formula & space group & theory & energy width of the hyperbolic regime [eV] & C*$_{ab}$ & L* & red–green coordinate a* & CIELAB yellow-blue coordinate b* & minimum plasma energy over polarizations [eV] \\
\hline
MoNi8 & I4/mmm & DFT (r2SCAN) & 0.00 & 2 & 88 & 0.00 & 2 & 3.68 \\